Compound; Symmetry; Theory; Result
AlSc3In2N6; Cm, no. 8; SevenNet-l3i5 (machine-learned potential); unit-cell volume (24 atoms) 341.8 Å³
Ni4PdFe3Mn2; P4mm, no. 99; DFT (PBE); "unit-cell volume 122.7 Å³; number of formula units Z 1"